Calculations on Co₃PtPd₈Ni₄ (R3m) with CHGNet 0.3.0 (machine-learned potential) yield a cell volume (hexagonal axes, 48 atoms) of 655.7 Å³.
Calculations on ZrTi3Si4 (Pm) with MACE-MPA-0 (machine-learned potential) yield a cell volume of 124.5 Å³ and a number of atoms in the cell of 8.
With vdW-DF2, we obtain for PtNiCu₂ (P4/mmm) a cell volume (Z = 1) of 55.77 Å³.
Calculations on LiAgCdSnSe₄ (I4̄) with DFT-r2SCAN yield a cell volume of 432.6 Å³, a number of formula units Z of 2 and a volume per atom of 27.04 Å³.
With B3LYP, we obtain for Mg₇Zn₁₆BiAs₁₆ (C2/m) a cell volume of 1652 Å³, a number of atoms in the cell of 80 and a volume per atom of 20.65 Å³.
Calculations on TiSi2N4 (I-42d) with DFT-r2SCAN yield a cell volume (Z = 4) of 292.9 Å³.
With DFT-r2SCAN, we obtain for Ca₂SbAu (I4/mmm) a cell volume (8 atoms) of 209.8 Å³.
Calculations on Nb₄P₂O (P6̄m2) with DFT-PBE yield a cell volume of 111.8 Å³, a number of atoms in the cell of 7 and a volume per atom of 15.97 Å³.